Computed values

Task: estimate the hybrid DFT (HSE06) result for rhombohedral CdGaAsS (R3m).
Answer: volume of the conventional unit cell (hexagonal axes) 288.8 Å³ and number of formula units Z 3

Q: What does DFT (r2SCAN) give for orthorhombic MnAs2 (Pnnm)?
A: The volume of the conventional unit cell is 111.0 Å³, the number of atoms in the cell is 6 and the volume per atom is 18.50 Å³.

Task: estimate the PET-OMat-S (machine-learned potential) result for hexagonal Nb2PbC (P63/mmc).
Answer: volume of the conventional unit cell 133.7 Å³ and number of formula units Z 2

Q: What does PET-MAD-S 1.6 (machine-learned potential) give for orthorhombic Ta6CN5 (Amm2)?
A: The volume of the conventional unit cell is 277.5 Å³, the number of atoms in the cell is 24 and the volume per atom is 11.56 Å³.

Task: estimate the PET-MAD-S 1.6 (machine-learned potential) result for β-Y2Si2O7 (C2/m).
Answer: volume of the conventional unit cell 286.9 Å³ and number of atoms in the cell 22

Q: What does DFT (LDA) give for tetragonal SrNbO2Te (P4/mmm)?
A: The volume of the conventional unit cell is 93.88 Å³ and the number of formula units Z is 1.

Task: estimate the PET-OMat-S (machine-learned potential) result for MnP-type IrSi (Pnma).
Answer: volume of the conventional unit cell (8 atoms) 116.2 Å³

Task: estimate the DFT (r2SCAN) result for orthorhombic TaNbB4 (Immm).
Answer: volume of the conventional unit cell 110.1 Å³, number of formula units Z 2 and volume per atom 9.172 Å³